DFT results

DFT-r2SCAN run on Pd₃MnMg₂ [C2/m, No. 12] finished: minimum magnesium–palladium bond distance d_min = 2.70 Å, minimum manganese–palladium bond distance d_min = 2.71 Å
DFT-r2SCAN run on YRuSn3 [I4mm] finished: Bader partial charge averaged over Y sites = 1.69 e, Bader partial charge averaged over Ru sites = -1.07 e, Bader partial charge averaged over Sn sites = -0.21 e
r2SCAN+rVV10 run on Cu₄Zr₃Ge₂ [P6̄2m, No. 189] finished: G = 82 GPa, Young's modulus (Y) = 207 GPa
DFT-r2SCAN run on Ba₂SnO₈H₈ [P2₁/c, No. 14] finished: electron DOS effective mass = 0.46 mₑ, effective conduction band density of states (300 K) = 7.8e+18 cm⁻³, gap to the next-higher conduction band = 1.01 eV, m_h* = 11 mₑ, m_h* (DOS) = 12 mₑ, effective DOS N_v (T = 300 K) = 1.1e+21 cm⁻³
DFT-r2SCAN run on rock-salt GdP finished: wavelength of the dip in reflectivity = 400 nm, dip reflectance = 32 %
DFT-r2SCAN run on Ag₃KCs₂As₂ [R3̄m, No. 166] finished: r2SCAN band gap without spin-orbit coupling = 1.66 eV
AMSET, without screening, in r2SCAN with spin-orbit coupling run on AgCu2PSe4 [I-42m], temperature: 600, carriers: holes, doping: 19 finished: AMSET-calculated hole mobility μ_h at 600 K = 36 cm²/(V s), AMSET-predicted Seebeck coefficient α at n_h = 10¹⁹ cm⁻³ and T = 600 K = 457 μV/K, (S²σ)_max for hole doping (AMSET, T = 600 K) = 34.8 μW/(cm K²)
DFT-r2SCAN run on ErPr₃O₆ [R3̄, No. 148] (remark: 4f moments left out) finished: net spin moment = 0.00 μB/atom
HSE06+SOC run on interface of GaAs₀.₀₆₂₅Sb₀.₉₃₇₅ with In₀.₀₆₂₅Al₀.₉₃₇₅As, (001) orientation, at the in-plane lattice constant of InP finished: band offset CBM(In₀.₀₆₂₅Al₀.₉₃₇₅As) − CBM(GaAs₀.₀₆₂₅Sb₀.₉₃₇₅) = -0.227 eV, band offset VBM(GaAs₀.₀₆₂₅Sb₀.₉₃₇₅) − VBM(In₀.₀₆₂₅Al₀.₉₃₇₅As) = 1.20 eV, calculated E_g(GaAs₀.₀₆₂₅Sb₀.₉₃₇₅) = 0.688 eV, calculated E_g(In₀.₀₆₂₅Al₀.₉₃₇₅As) = 1.66 eV
DFT-r2SCAN run on MnCaSi [P4/nmm, No. 129] finished: K/μ = 1.28, longitudinal sound velocity = 6.02 km s⁻¹, transverse wave speed c_T = 3.72 km s⁻¹, average sound speed v_avg = 4.11 km s⁻¹, characteristic Debye temperature Θ = 445 K, minimum lattice thermal conductivity κ_min = 0.99 W m-1 K-1
r2SCAN+rVV10 run on SnTlK₃O₂F₄ [Aea2, No. 41] finished: B_0 = 49 GPa
r2SCAN+rVV10 run on MoSbOF₉ [P2₁/c, No. 14] finished: heat capacity per unit mass at constant volume and 298 K = 0.582 J/(g K)
DFT-r2SCAN run on Mg₃BO₃F₃ [P6₃/m, No. 176] finished: ∂E_g/∂p = 67.1 meV/GPa, calculated ∂E_g/∂(ln V) = -7.81 eV, calculated rate of change of the minimum vertical gap with the natural logarithm of volume = -7.93 eV, bulk modulus under hydrostatic loading = 116 GPa
DFT-r2SCAN run on Sr2Rh3Ir2B4 [Fmmm] finished: CIE L* = 75, CIE 1976 a* coordinate = 1, b* (CIELAB color) = 5, CIELAB chroma = 6
DFT-r2SCAN run on Hg₂AgBSe₄ [I4̄, No. 82] (remark: doubtful: the gap is so narrow that the bands may be crossed or inverted) finished: calculated band gap E_g = 0.10 eV
DFT-HSE06 run on O₆₀Al₄₀ glass, cobalt replacing aluminum, site-averaged (remark: this method missed its lab check; a learned potential made the glass) finished: E_t − E_V, vertical transition -2 → -1 = 3.80 eV, vertical trap depth below the conduction band edge for q = -2 → -1 = 1.67 eV